Calculated properties

W2RuNi2Si4 [P3m1]
functional: r2SCAN
cell volume V: 132.3 Å³
number of atoms in the cell: 9
volume per atom: 14.70 Å³

boron antimonide [F-43m]
functional: r2SCAN
cell volume V (8 atoms): 145.3 Å³

Pb2SnGeP4 [I-4]
functional: PET-MAD-S 1.6 (machine-learned potential)
cell volume V: 415.8 Å³
number of atoms in the cell: 16

half-Heusler LiMgSb [F-43m]
functional: r2SCAN+rVV10
cell volume V: 289.1 Å³
number of atoms in the cell: 12
volume per atom: 24.09 Å³

hexagonal gallium phosphide
functional: LDA
cell volume V (Z = 2): 78.81 Å³

BeCoSbS2 [Pca21]
functional: r2SCAN+rVV10
cell volume V (Z = 4): 312.6 Å³

YCd3 [Cmcm]
functional: r2SCAN
cell volume V: 373.1 Å³
number of formula units Z: 4

AcCdInO4 [Pmc21]
functional: r2SCAN
cell volume V: 205.9 Å³
number of atoms in the cell: 14

GdPt [Pnma]
functional: r2SCANh
cell volume V (8 atoms): 180.7 Å³

Fe5CoPt6 [Immm]
functional: EAM (force field)
cell volume V: 308.2 Å³
number of atoms in the cell: 24

TlNiInBr6 [P312]
functional: r2SCAN+U+rVV10
cell volume V (9 atoms): 284.8 Å³

V3Pt [Pm-3m]
functional: PBEsol
cell volume V (4 atoms): 54.52 Å³
volume per atom: 13.63 Å³

Ga8Si [Pmna]
functional: r2SCAN
cell volume V (Z = 8): 1384 Å³
volume per atom: 19.22 Å³

Al3Ga [Pm-3m]
functional: SCAN
cell volume V: 65.33 Å³
number of atoms in the cell: 4
volume per atom: 16.33 Å³

CaCdSi [Cmcm]
functional: PET-MAD-S 1.6 (machine-learned potential)
cell volume V: 284.1 Å³
number of formula units Z: 4
volume per atom: 23.67 Å³

hexagonal indium nitride
functional: LDA
cell volume V: 61.08 Å³
number of atoms in the cell: 4